[r2SCAN with HSE06 band edges] BiB2O4F [P3_2], Be dopant on a B site (Be_B), Wyckoff position 3a (0.02, 0.4, 0.45) (remark: further charges may be stable): number of unpaired electrons per defect of charge 0 = 1, number of unpaired electrons per defect of charge -1 = 0.00
[r2SCAN with spin–orbit coupling] SeS2 [P1]: Seebeck coefficient α (undoped, direction of maximum σ, T = 900 K) = -653 μV K⁻¹, zero-doping Seebeck coefficient at 900 K in the second most conductive principal direction = 186 μV K⁻¹, intrinsic S at T = 900 K along the principal axis with the smallest σ = 49 μV K⁻¹
[r2SCAN with spin–orbit coupling] Al2MgH8 [P-3m1]: SOC-induced valence-band spin splitting = 0.00 meV, valence-band spin-splitting coefficient α = 0.00 eV Å, spin splitting Δ_CB = 0.00 meV, conduction-band spin-splitting coefficient α = 0.00 eV Å
[r2SCAN meta-GGA] AlPd4Ni [Cmmm]: principal component of the electric field gradient at the nickel site = -3.14 ×10²¹ V/m², asymmetry parameter of the electric field gradient at Ni = 0.85, magnitude of the Ni quadrupole coupling constant = 12.3 MHz, highest Ni NQR frequency = 6.85 MHz, principal component of the electric field gradient at the aluminum site = -0.55 ×10²¹ V/m², asymmetry parameter of the electric field gradient at Al = 0.42
[r2SCAN meta-GGA] TiHfN2 [P4/mmm], neutral Hf-site vacancy (V_Hf), μ_Hf at the Hf-rich limit: E_f (unrelaxed) = 3.86 eV, change in net magnetic moment = 0.0 μ_B
[r2SCAN+rVV10 shifted to the HSE06 gap] TcTl2I2Br4 [C2/m]: computed offset of the absorption onset above the band gap = 0.21 eV, direct-transition absorption onset at α = 10 × 10⁴ cm⁻¹ = 2.35 eV, linear absorption coefficient (direct transitions, 589 nm) = 0.00 per μm, limiting efficiency of a 0.5-micrometre-thick solar cell based on the direct absorption spectrum = 16.8 %
[r2SCAN with HSE06 band edges] MoYB4 [Pbam], C dopant on a B site (C_B), 4h position, fractional coordinates 0.11, 0.55, 0.5, optimal growth conditions for forming this defect: defect formation energy at mid-gap = 0.57 eV
[r2SCAN+U] Pd3NiNa3O8 [C2/m]: atomic volume = 11.5 Å³ per atom
[r2SCAN+rVV10 shifted to the HSE06 gap] vacancy-ordered double perovskite SnCs2Cl6 [Fm-3m]: direct-transition absorption onset at α = 10 × 10⁴ cm⁻¹ = 5.07 eV, linear absorption coefficient (direct transitions, 589 nm) = 0.00 per μm, limiting efficiency of a 0.5-micrometre-thick solar cell based on the direct absorption spectrum = 0.0 %
[r2SCAN+rVV10] C11H9CuN2O6P [P-1]: occupation n_2p per N atom = 3.5, normalized first moment of the occupied N 2p projected density of states about the VBM = -5.11 eV, occupation n_1s per H atom = 0.6, normalized first moment of the occupied H 1s projected density of states about the VBM = -6.53 eV, occupation n_3d per Cu atom = 9.2, normalized first moment of the occupied Cu 3d projected density of states about the VBM = -2.06 eV
[DFT (PBEsol)] AlCo2RuC [P4/mmm]: DOS within ~0.4 eV of E_F = 0.664 states/eV per atom, near-E_F spin polarization = -15.51 %, G_VRH = 139.9 GPa, isotropic Young's modulus in the Voigt–Reuss–Hill (VRH) scheme = 355.4 GPa, C11 = 484.3 GPa, C12 = 135.9 GPa
[DFT (PBEsol)] Mn3PtPd2 [P4/mmm] (remark: not the ground state): DOS within ~0.2 eV of E_F = 0.465 states/eV per atom, near-E_F spin polarization = -37.20 %, maximum local spin moment = 3.874 μ_B, magneto-crystalline anisotropy energy per atom (positive values indicate an easy axis) = 0.178 meV/atom, magnetocrystalline anisotropy energy density (positive for an easy axis) = 1.980 MJ/m³, local orbital moment on the most magnetic species = 0.016 μ_B
[r2SCAN meta-GGA] ZnRh3La2P4 [P-4m2]: ε_2^inter(0.5 eV) = 41, ε_2^inter(0.75 eV) = 25, ε_2^inter(1 eV) = 24, ε_2^inter(1.25 eV) = 21, ε_2^inter(1.5 eV) = 16, ε_2^inter(2 eV) = 13
[r2SCAN meta-GGA] Mg4Rh5Zn [P4/mmm]: atomic volume = 14.5 Å³ per atom
[r2SCAN+rVV10] (010)-oriented SnHgAg2Te3S surface [Cm], terminated by Te over Ag, from the bulk band edges: surface ionization potential = 5.47 eV
[r2SCAN+U+rVV10] Rb3Mg2MnCl9 [P-3m1]: basal-plane hole effective mass = 1.7 m0, c-axis hole mass m_h,c = 8.8 m0
[r2SCAN meta-GGA] Ga3AgSc4 [P4/mmm]: lightness in the CIE L*a*b* color space = 78, a* = 1, colour coordinate b* = 5, chroma in the CIE L*a*b* colour space = 5
[HSE06 hybrid DFT] In3GaO6 [R-3], Sn on In's site: (+1/0) defect level above the top of the valence band = 2.97 eV, (+1/0) defect level below the bottom of the conduction band = 0.02 eV
[r2SCAN meta-GGA] PuCuKS3 [Cmcm]: magnetisation μ_0M = 0.33 T
[r2SCAN meta-GGA] Rb2Al2O(OH)6 [Aea2]: ΔH_f = -1.90 eV/atom
[r2SCAN+rVV10] C4H4N6O5 [P2_1/c]: ΔE_hull = 535 meV/atom, cohesion energy = 4.56 eV/atom, crystallographic density D_x = 2.03 g/cm3
[r2SCAN meta-GGA] Ni5BaSi2 [Immm]: 400–700 nm absorption cross section per volume of a sphere in water in the small-particle limit = 21 μm²/μm³, 700–1350 nm absorption cross section per volume of a sphere in water in the small-particle limit = 5.2 μm²/μm³
[r2SCAN meta-GGA] Cu6Y2Sr2Ba2O13 [Fmm2]: electron effective mass m* = 1.50 m0
[r2SCAN with spin–orbit coupling] Ir5CoFe2 [I4/mmm]: orbital magnetic moment of iron with spins along c = 0.094 μ_B, m_orb(Fe) for M ∥ a = 0.082 μ_B